Calculated properties

Formula	Symmetry	Method	Unscreened free-electron (Drude) plasma energy [eV]	Lowest principal unscreened plasma frequency [eV]	First (lowest) plasmon energy [eV]	Solar absorptivity of the opaque material [%]	Daylight transmittance of a 10 nm film [%]	Width of the hyperbolic frequency range [eV]
HfTiFe	Imma	r²SCAN	2.86	2.35	8.72	40	17	0.00